Calculated properties

Q: What does DFT (r2SCAN) give for cubic CTi$_3$Zn$_3$ in Fd$\bar{3}$m, no. 227?
A: The net magnetic moment is 0.14 μB/atom.

Q: What does r²SCAN+rVV10 give for monoclinic Hg$_3$I$_2$Te$_2$ in C2/c, no. 15?
A: The mean electron effective mass is 0.29 m_e.